{"formula": "BaCaGeS₄ (010) surface", "sg": "P2₁/m", "case": "terminated by a half-occupied layer of S over BaCaGeS₂ and 2 S, from the bulk band edges", "xc": "r2SCAN+rVV10", "surface ionization energy [eV]": 6.10}
{"formula": "ScNiRhPt", "sg": "Pmmm", "xc": "r²SCAN", "unscreened plasma energy of free electrons [eV]": 5.04, "least unscreened plasma energy over polarisations [eV]": 4.80, "lowest plasmon [eV]": 11.73, "sunlight absorbed by an opaque piece [%]": 41, "daylight through a 10 nm film [%]": 18, "width of hyperbolic range [eV]": 0.00}
{"formula": "C₁₂H₁₄Cl₂", "sg": "P2₁/c", "xc": "r2SCAN+rVV10", "electron effective mass [electron masses]": 1.40}
{"formula": "Ca₂Rh (111) surface", "sg": "Fm3̄m", "case": "11.8 Å thick", "xc": "r²SCAN", "surface energy [J/m²]": 0.59}
{"formula": "LiFe(SO₄)F", "sg": "P1̄", "xc": "r2SCANh", "formation energy [eV per atom]": -1.97}
{"formula": "Cu₃VTe₂S₂", "sg": "Cmm2", "case": "at T = 300 K", "xc": "r²SCAN", "lattice thermal conductivity within one 100 nm grain (a) [W/(m K)]": 4.1, "lattice thermal conductivity within one 100 nm grain (b) [W/(m K)]": 3.8, "lattice thermal conductivity within one 100 nm grain (c) [W/(m K)]": 3.3}
{"formula": "BeGeAs2", "sg": "I-42d", "case": "(110) surface", "xc": "r2SCAN+rVV10", "surface energy [J/m²]": 1.07}
{"formula": "Ba₂P", "sg": "Fm3̄m", "xc": "rev-vdW-DF2", "remark": "without LO-TO splitting", "highest zone-center phonon [cm⁻¹]": 186}
{"formula": "Y2Au4Zn", "sg": "C2/m", "xc": "r²SCAN", "width of hyperbolic range [eV]": 0.00, "mean interband ε2 from 800 to 2500 nm": 28}
{"formula": "Ag₃CrO₄Cl", "sg": "P4/nmm", "xc": "r²SCAN", "shear modulus [GPa]": 9.0, "Young's modulus [GPa]": 25.8, "Poisson ratio": 0.44, "density [g/cm³]": 5.54, "hydrostatic bulk modulus [GPa]": 66.8, "universal anisotropy index": 0.73}
{"formula": "ScPdAuZn (110) surface", "sg": "F4̄3m", "case": "9.0 Å thick", "xc": "r²SCAN", "work function [eV]": 4.12}
{"formula": "BaMg₄Si₃ (102) surface", "sg": "P4/mmm", "xc": "r²SCAN", "surface energy [J/m²]": 0.76}